Computed values

| Formula | Space group | System | Theory | Remark | Result |
|---|---|---|---|---|---|
| Li2O(111)/Zr3N4(100) interface | - | - | r²SCAN+rVV10 | - | work of separation 1.38 J/m²; shortest distance across 1.93 Å; interface dipole -2.17 eV |
| NbCo4Zn | F-43m | - | r2SCAN meta-GGA | - | unscreened plasma energy of free electrons 3.60 eV; lowest plasmon 15.93 eV; plasmonic quality −ε1/ε2 at 633 nm 0.18; sunlight absorbed by an opaque piece 38 %; daylight through a 10 nm film 20 %; mean interband ε2 from 800 to 2500 nm 53 |
| roquesite (copper indium disulfide) | - | - | DFT (PBEsol) | - | highest zone-centre vibration of the computed cell 319.2 cm⁻¹ |
| Sc7Ti2TaN10 | P-1 | - | r2SCAN meta-GGA | - | width of the clear window above the lowest plasmon 0.00 eV; width of the hyperbolic range of photon energy 0.00 eV; chroma C* 24; lightness L* 42; redness a* 19; yellowness b* -15 |
| CaLa2NpN4 | Fmm2 | - | r²SCAN shifted to the HSE06 gap | - | computed onset above band gap 0.41 eV; onset of direct absorption at 10 per μm 1.50 eV; direct absorption at 589 nm 18 per μm; efficiency of an ideal solar cell 0.5 μm thick by direct absorption 20.5 % |
| φ-AgIn2 | I4/mcm | Sr substituting for In (Sr_{In}), on 1 of 16 sublattice sites | DFT-LDA | doubtful: it includes the strain energy of another functional's geometry | substitution energy -1.2 eV |
| BaSb2O6(10-12)/KF(100) interface | - | - | r²SCAN+rVV10 | - | work of separation 0.509 J/m²; shortest distance across 2.17 Å; interface dipole 2.50 eV |
| Y9In3N2 | P-3m1 | - | r2SCAN meta-GGA | - | thermal pressure at 300 K (a) 2.5 MPa/K; thermal pressure at 300 K (b) 2.5 MPa/K; thermal pressure at 300 K (c) 2.4 MPa/K |
| Pb2MgN6C6O6 | R-3 | - | MACE-MPA-0 (machine-learned potential) | - | lowest optical phonon at the zone centre (negative if imaginary) 39.23 cm⁻¹ |
| YbCu2 | P63/mmc | Mn substituting for Cu (Mn_{Cu}) (site 1 of 2), on 1 of 24 sublattice sites | r²SCAN+rVV10 | doubtful: the average over energy may be far from the value at the Fermi level itself, and can even change the other way | density of states within about 0.4 eV of the Fermi level 2.554 states/eV per atom; spin polarisation near the Fermi level -7.11 % |
| ordered Mg0.375Hg0.125Zn0.5Se | P3m1 | -3% biaxial strain in (0001), no Poisson relaxation | r2SCAN meta-GGA | - | energy relative to the unstrained cell 19.63 meV/atom; mean in-plane stress, positive in tension -4.399 GPa |
| TaW3Se8 | Imm2 | - | r²SCAN+D3(BJ) | - | lattice constant a 3.341 Å; lattice constant b 25.90 Å; lattice constant c 5.784 Å; density 9.052 g/cm³; mean distance to the nearest neighbour 2.538 Å; shortest distance from W to its first shell of neighbours 2.529 Å |
| ordered MgSiP0.5Sb1.5 | C2 | - | PBEsol0+SOC | - | lowest optical phonon at the zone centre (negative if imaginary) 60.26 cm⁻¹ |
| amorphous silicon boron oxide (Si0.95B0.05O1.975) | - | - | r²SCAN+rVV10 | a learned potential made the glass; this method failed its lab check; its conductivities tend to be low | Allen-Feldman thermal conductivity at 300 K 0.954 W/(m K); thermal diffusivity at 300 K 0.578 mm²/s |
| NaMn(CO3)(PO4) | P21 | - | HSE06 hybrid DFT | - | sizes of the largest moments within atomic spheres (Mn) 2.72 μB |
| C10H6Br2Cl2CuF2N2 | P21/c | - | r²SCAN+rVV10 | - | quadrupole coupling size (N) 2.74 MHz; highest NQR line (N) 2.18 MHz; field gradient Vzz (Br) 77.1 ×10²¹ V/m²; field gradient's asymmetry (Br) 0.08; quadrupole coupling size (Br) 576 MHz; highest NQR line (Br) 288 MHz |